Calculations on CrCu5Ga2 (P4/mmm) with r2SCAN+SOC yield a MCA constant of 0.13 MJ/m³ and an E_MAE of 0.085 meV per magnetic atom. With r2SCAN+rVV10 shifted to the HSE06 gap, we obtain for Sr3AlP3 (Cmce, no. 64) a calculated onset–gap separation (E_onset − E_gap) of 0.23 eV, an absorption threshold for vertical transitions at α = 10 μm⁻¹ of 2.51 eV, a direct contribution to the absorption coefficient at 589 nm of 1.7 per μm and an ideal solar cell efficiency for a 0.5 μm thick absorber with direct absorption only of 19.6 %.